DFT results

crystal & symmetry & system & theory & remark & result \\
\hline
tetragonal MoO2(001)/cubic RuSi(100) contact & - & - & r²SCAN+rVV10 with HSE06 band edges & this method failed a lab check: a barrier's change between two metals on one substrate & Φ_Bn 0.42 eV; Φ_Bp 0.28 eV \\
La3NpRb3Se8 & R-3m, No. 166 & - & r²SCAN+rVV10 & - & magnetic moment per atom 0.00 μB per atom \\
Ir3MoZr4 & I4/mmm, No. 139 & - & PET-OMat-S (machine-learned potential) & - & incompressibility 183 GPa \\
Ba6Br3S2Sb & C2/m, No. 12 & - & r²SCAN+rVV10 & - & atomic volume 36.1 Å^3/atom \\
Mo2Se4Te2V & P3m1, No. 156 & at the lattice parameters of NbMo2Se4Te2 & rev-vdW-DF2 & - & electronic density of states near the Fermi level (within about 0.2 eV) 0.332 states/eV per atom; spin polarization near the Fermi level -29.53 %; largest atomic spin magnetic moment 0.885 Bohr magnetons \\
CoO6ReSr2 & R-3, No. 148 & - & r²SCAN+U & - & avg. on-site spring constant k of Sr 89 N/m; avg. on-site spring constant k of Co 157 N/m; avg. on-site spring constant k of Re 662 N/m; avg. on-site spring constant k of O 168 N/m \\
Mg2Ga2Se5 & P-3m1 & - & r²SCAN+rVV10 & - & principal EFG component V_zz at the Mg site 0.016 ×10²¹ V/m²; EFG asymmetry parameter η at the Mg site 0.00; modulus of the magnesium nuclear quadrupole coupling e²Qq/h 0.078 MHz; frequency of the uppermost Mg NQR line 0.023 MHz; principal EFG component V_zz at the Ga site -6.21 ×10²¹ V/m²; EFG asymmetry parameter η at the Ga site 0.00 \\
C15b CaMgNi4 & - & - & r²SCAN & - & d(log moment)/d(log volume) 1.52; B 116 GPa \\
C2N2SnTe2 & P-1, No. 2 & - & DFT-LDA & - & hole eff. mass (directional harmonic avg.) 0.515 m₀ \\
K2MnCl6 & Fm-3m & - & HSE & - & electronic part of the relative permittivity (ε_el) 3.35; refr. index 1.83; optical birefringence 0.000; sub-bandgap reflectance 0.086; electronic part of the polarisability (α_el) 24.0 Å³ per formula unit \\
Ti4Te3Se & C2 & on the lattice of Hf4Te3Se & r²SCAN & - & frequency of the lowest Γ-point optical mode (negative values denote imaginary frequencies) 71.85 1/cm \\
CHf4In2P & P-3m1, No. 164 & - & r²SCAN & - & Hf 5d partial density of states at the Fermi level per eV per Hf atom 0.59; In 5s partial density of states at the Fermi level per eV per In atom 0.023; In 5p partial density of states at the Fermi level per eV per In atom 0.17; C 2p partial density of states at the Fermi level per eV per C atom 0.042; P 3p partial density of states at the Fermi level per eV per P atom 0.037 \\
hexagonal Mg(0001)/tetragonal MgSiAs2(110) junction & - & - & r²SCAN+rVV10 & this method failed a lab check: work of separation & separation work 0.986 J/m^2 \\
Ga2IrLi4Rh & P-4m2, No. 115 & - & r²SCAN & - & mean Li Bader volume 3.2 Å³; mean Rh Bader volume 26.7 Å³; mean Ir Bader volume 29.7 Å³; mean Ga Bader volume 17.8 Å³ \\
GdO7SbY2 & Cmcm, No. 63 & - & r²SCAN & - & E(VB) − E(VB−1) in the spin channel of the valence-band maximum 0.13 eV \\
As2Cu4P2Ti & P3m1, No. 156 & - & r²SCAN+rVV10 & - & heat of formation -0.31 eV per atom \\
amorphous Fe63B22Si15 & - & - & r²SCAN & a learned potential made the glass & density (d) 6.730 g/cm3; mean coordination number (MCN) 11.845; mean bond length ⟨d⟩ 2.443 Å; ΔE_f -0.055 eV per atom \\
F4O5Sr3Ti2 & I4/mmm, No. 139 & - & r²SCAN shifted to the HSE06 gap & - & direct optical absorption onset E_onset at 1 μm⁻¹ 3.79 eV; theoretical absorption onset energy minus bandgap 0.70 eV; direct optical absorption onset E_onset at 10 μm⁻¹ 4.66 eV; linear absorption coefficient (direct transitions, 589 nm) 0.00 per μm; ideal solar cell efficiency for a 0.5 μm thick absorber with direct absorption only 0.2 % \\
CdIn4MnS8 & P-4, No. 81 & - & HSE & - & theoretical minimum direct band gap 2.58 eV \\
Cl5Fr6I & C2/m, No. 12 & - & r²SCAN+rVV10 & - & heat of formation -2.12 eV per atom \\
AgLaS2SeSr & Cmcm, No. 63 & - & r²SCAN+rVV10 and r²SCAN & - & electron Fröhlich coupling constant 2.66; polaronic binding energy of a conduction electron 75 meV; e⁻ polaron eff. mass 2.1 m₀; α_h 2.52; hole polaron stabilization energy 71 meV; hole effective mass including the polaron correction 2.1 m₀ \\
SnZr2 & I4/mcm, No. 140 & - & r²SCAN & - & magnetic moment per atom 0.00 μB per atom \\
AuCuTi4 & P4/mmm, No. 123 & - & r²SCAN & - & N(E_F) with SOC 0.47 per eV per atom \\
B12H9Mg & P1, No. 1 & - & r²SCAN & - & theoretical density 1.04 g/cm3; cohesive energy 4.66 eV per atom \\